Simulation summary

[r2SCAN meta-GGA] CuLuRaSe3 (space group No. 63): volumetric mass density = 7.44 g/cm^3, energy relative to the most stable decomposition products = -55 meV atom⁻¹, crystal binding energy relative to isolated atoms = 4.64 eV per atom
[r2SCAN meta-GGA] Cs4I3O12 (space group No. 166): volumetric mass density = 4.73 g/cm^3, crystal binding energy relative to isolated atoms = 2.95 eV per atom, DOS(EF) = 0.40 per eV per atom
[r2SCAN meta-GGA] MnPtAs (space group F-43m): volumetric mass density = 10.04 g/cm^3, energy relative to the most stable decomposition products = 130 meV atom⁻¹, crystal binding energy relative to isolated atoms = 4.43 eV per atom, DOS(EF) = 0.29 per eV per atom
[r2SCAN meta-GGA] IrLi3Mg2O6 (space group No. 12): volumetric mass density = 5.40 g/cm^3, energy relative to the most stable decomposition products = 12 meV atom⁻¹, crystal binding energy relative to isolated atoms = 4.78 eV per atom
[r2SCAN meta-GGA] lithium ozonide (space group No. 43): volumetric mass density = 2.19 g/cm^3, crystal binding energy relative to isolated atoms = 3.18 eV per atom
[r2SCAN+rVV10] TlMgPS4 (space group C2/m): volumetric mass density = 3.86 g/cm^3, energy relative to the most stable decomposition products = 39 meV atom⁻¹, crystal binding energy relative to isolated atoms = 3.61 eV per atom
[vdW-DF3-opt2] MoNbS8W2 (space group No. 25): volumetric mass density = 6.22 g/cm^3, energy relative to the most stable decomposition products = 6 meV atom⁻¹, DOS(EF) = 0.24 per eV per atom
[vdW-DF3-opt2] TaMoTe (space group P4/nmm): volumetric mass density = 10.88 g/cm^3, energy relative to the most stable decomposition products = 178 meV atom⁻¹, DOS(EF) = 0.49 per eV per atom
[r2SCAN meta-GGA] tetragonal sodium borohydride (space group No. 137): volumetric mass density = 1.17 g/cm^3, energy relative to the most stable decomposition products = -84 meV atom⁻¹, crystal binding energy relative to isolated atoms = 3.15 eV per atom; vs measured: NaBH4 (Fm-3m): density = 1.08 g/cm³
[r2SCAN meta-GGA] Ge2LiNi4Zn (space group No. 166): volumetric mass density = 8.16 g/cm^3, crystal binding energy relative to isolated atoms = 3.95 eV per atom, DOS(EF) = 0.48 per eV per atom
[rev-vdW-DF2] Ag2Se4W (space group No. 121): volumetric mass density = 6.36 g/cm^3, energy relative to the most stable decomposition products = 104 meV atom⁻¹
[GGA-PBE] Li2ScAlO4 (space group P-3m1): volumetric mass density = 2.735 g/cm^3, mean nearest-neighbor separation = 1.835 Å, lattice parameter a = 3.062 Å, c-axis length = 11.21 Å, average Li-site bond length (2 nearest neighbors) = 1.766 Å